{"compound": "MoAlB MAB phase", "method": "r2SCAN", "volume of the unit cell (12 atoms) [Å³]": 138.6, "volume per atom [Å³]": 11.55}
{"compound": "cubic zinc nitride", "method": "r2SCAN+rVV10", "volume of the unit cell (80 atoms) [Å³]": 908.8}
{"compound": "Cd₂Sn₂AsP₃", "space_group": "Fmm2", "method": "PET-OMAD-S (machine-learned potential)", "volume of the unit cell [Å³]": 822.5, "number of formula units Z": 4}
{"compound": "intermetallic Fe₄CoIr₇", "space_group": "Cmmm", "method": "r2SCAN", "remark": "not the ground state; doubtful", "volume of the unit cell [Å³]": 321.1, "number of atoms in the cell": 24, "volume per atom [Å³]": 13.38}
{"compound": "Na₃BO₃ (sodium orthoborate)", "space_group": "P6₃/m", "method": "r2SCAN", "volume of the unit cell [Å³]": 168.8, "number of formula units Z": 2}
{"compound": "Zn2TiPbO6", "space_group": "R3", "method": "r2SCAN+rVV10", "volume of the unit cell (hexagonal axes, Z = 3) [Å³]": 333.5, "volume per atom [Å³]": 11.12}
{"compound": "InGaBi2", "space_group": "R-3m", "method": "r2SCAN", "volume of the unit cell (hexagonal axes, 12 atoms) [Å³]": 340.4}
{"compound": "HgZn₃SeTe₂S", "space_group": "Pm", "method": "Stillinger-Weber (force field)", "volume of the unit cell [Å³]": 206.9, "number of formula units Z": 1}
{"compound": "MgPb3Se2Te2", "space_group": "R3m", "method": "PBEsol", "volume of the unit cell (hexagonal axes, Z = 3) [Å³]": 693.2}
{"compound": "Cs3H2F", "space_group": "P-3m1", "method": "PBEsol", "volume of the unit cell [Å³]": 173.9, "number of formula units Z": 1}
{"compound": "Sc2TiSnO7", "space_group": "Cm", "method": "PBEsol", "volume of the unit cell [Å³]": 300.6, "number of atoms in the cell": 22}
{"compound": "SnCuO₂ (tin copper oxide)", "space_group": "P4mm", "method": "PBE+D3(BJ)+U", "volume of the unit cell [Å³]": 58.42, "number of formula units Z": 1, "volume per atom [Å³]": 14.61}
{"compound": "intermetallic ZrGa₂", "space_group": "Fd3̄m", "method": "r2SCAN", "volume of the unit cell [Å³]": 407.5, "number of formula units Z": 8, "volume per atom [Å³]": 16.98}
{"compound": "intermetallic NiPtBi₄", "space_group": "P2₁/c", "method": "r2SCAN+rVV10", "volume of the unit cell [Å³]": 290.0, "number of formula units Z": 2, "volume per atom [Å³]": 24.17}
{"compound": "Al₂B₂PN₃", "space_group": "P3m1", "method": "PET-OMat-S (machine-learned potential)", "volume of the unit cell [Å³]": 79.63, "number of formula units Z": 1}
{"compound": "Ba₂Sn₃O₈ (barium tin oxide)", "space_group": "C2/m", "method": "vdW-DF-cx", "volume of the unit cell [Å³]": 420.6, "number of atoms in the cell": 26}
{"compound": "intermetallic V₃Rh₂Pt", "space_group": "P4/mmm", "method": "MACE-MPA-0 (machine-learned potential)", "volume of the unit cell [Å³]": 83.42, "number of atoms in the cell": 6}
{"compound": "Y3Ir2Pd", "space_group": "P4/mmm", "method": "HSE06", "volume of the unit cell (Z = 1) [Å³]": 122.0, "volume per atom [Å³]": 20.33}
{"compound": "LuNi₂Ge₂ (lutetium nickel germanide)", "space_group": "I4/mmm", "method": "r2SCAN", "volume of the unit cell [Å³]": 154.4, "number of atoms in the cell": 10}
{"compound": "intermetallic Ca₂RhGa₇", "space_group": "P4̄m2", "method": "r2SCAN", "volume of the unit cell (Z = 1) [Å³]": 189.3}
{"compound": "ScMoO₄(IO₃)", "space_group": "P1̄", "method": "r2SCAN+D4", "volume of the unit cell [Å³]": 300.6, "number of atoms in the cell": 20}
{"compound": "Pt₂Co₂₁B₆ (platinum cobalt boride)", "space_group": "Fm3̄m", "method": "PBE", "volume of the unit cell (Z = 4) [Å³]": 1159}
{"compound": "intermetallic NbMo", "space_group": "Pm3̄m", "method": "MS2", "volume of the unit cell (2 atoms) [Å³]": 32.96}
{"compound": "C15 HfW2", "space_group": "Fd-3m", "method": "r2SCAN-L", "volume of the unit cell [Å³]": 439.8, "number of atoms in the cell": 24}